Computed values

With PBEsol, we obtain for NbTiS$_4$ [Cmmm, #65] a unit cell volume of 232.2 Å³ and a number of atoms in the cell of 12.
With PET-OMat-S (machine-learned potential), we obtain for MgLi$_2$Br$_2$Cl$_2$ [Cmmm, #65] a volume of the unit cell (Z = 2) of 308.7 Å³.
With PBEsol, we obtain for Pb2HfRuO6 [P4/mmm] (remark: doubtful) a volume of the conventional unit cell (10 atoms) of 130.4 Å³.
Calculations on hcp Ru [P63/mmc] with r2SCAN yield a conventional cell volume of 27.09 Å³ and a number of atoms in the cell of 2.